DFT results

orthorhombic NiInLi2F8 in Cmmm, No. 65 (at 6 GPa) was studied in PBEsol, where its largest atomic spin magnetic moment equals 0.788 μB.
rhombohedral GdKSSe in R3m, No. 160 was studied in LC-ωPBE, where its largest atomic spin magnetic moment equals 6.825 μB.
Within HSE06, Co substituting for Ti in TiS in P63/mmc (1 in 18) is found to have a largest atomic spin magnetic moment of 1.974 μB.
BiCrI6 in C2 was studied in LDA, where its largest atomic spin magnetic moment equals 3.033 μB.
the O3-sodium cobalt oxide(11-20) surface (5.8 Å film) was studied in r2SCAN (remark: doubtful: the run may have ended in a false, metastable or unconverged electronic or spin state), where its largest atomic spin magnetic moment equals 2.987 μB.
Within HSE06, the orthorhombic CrSnAgSe3(010) surface in Cmcm, No. 63 (7.2 Å film) is found to have a largest atomic spin magnetic moment of 3.074 μB.
Within AM05, hexagonal Pt3Cr in P63/mmc, No. 194 (spins up-down-up-down) is found to have a largest atomic spin magnetic moment of 2.366 μB. In experiments on Pt3Cr (Pm-3m), the ordered moment is 2.22 μB (for Cr, 300 K, ordered alloy).
the monoclinic RuK2Br6(001) surface in C2/m, No. 12 (11.8 Å film) was studied in r2SCAN, where its largest atomic spin magnetic moment equals 1.509 μB.